Computed values

Formula  Space group  Theory  Conventional cell volume [Å³]  Number of formula units Z
CaAl$_2$B$_6$  #55  r2SCAN  343.8  4